DFT results

cubic Na2O (sodium oxide) (Fm-3m), [001] axis strained uniaxially by -3%; DFT (PBEsol); strain energy: 4.140 meV per atom; uniaxial stress (tension positive): -3.087 GPa
rhombohedral Cu3SbSe3 (R-3); r2SCAN meta-GGA; mass per unit volume: 6.01 g/cm^3; crystal binding energy relative to isolated atoms: 3.25 eV per atom
cubic WSi2Ru (Fm-3m); DFT (PBE); bulk modulus B: 233 GPa
Ta5Si3 (Fmmm), neutral Ta vacancy (11-fold site), 32-atom cell; DFT (PBEsol); avg. 1NN radial relaxation around the defect (+ outward, − inward): -0.041 angstrom; displacement d_max of the most displaced host atom: 0.236 angstrom
tetragonal La2YbS4 (lanthanum ytterbium sulfide) (I-42d), temperature: 300; r2SCAN meta-GGA; proportion of heat-carrying phonon scattering due to four-phonon interactions in an r2SCAN BTE calculation at room temperature: 12 %; phonon mean free path at 50% cumulative lattice thermal conductivity at room temperature (BTE, r2SCAN): 22.3 nm
monoclinic ordered Sn0.25Si0.75O2 (P2/m), +1.5% [001] uniaxial strain, lateral dimensions fixed; DFT (PBEsol); static εr: 12.1
Ga4PN3 (P-43m); r2SCAN+D4; ΔE_mix vs. F-43m GaP and F-43m GaN: 219.0 meV per atom
monoclinic TaOCl2 (C2/m); HSE06+D3, of the electrons alone, at long wavelengths; optical index n: 2.144; birefringence δ: 0.513
tetragonal intermetallic BaTl2In2 (I4/mmm); r2SCAN meta-GGA; mass per unit volume: 8.12 g/cm^3; decomposition energy ΔEd (compound minus competing phases): 6 meV per atom; crystal binding energy relative to isolated atoms: 2.61 eV per atom; D(EF): 0.37 per eV per atom
rhombohedral Ca3InTeI5 (R3m); HSE06 hybrid DFT; calculated energy gap: 2.53 eV
AlAs (aluminum arsenide), [110] axis strained uniaxially by -3%; GFN1-xTB (tight binding); strain energy: 5.113 meV per atom; uniaxial stress (tension positive): -2.584 GPa
B2TeSe4 (I4/m); r2SCAN+rVV10; static εr: 17.8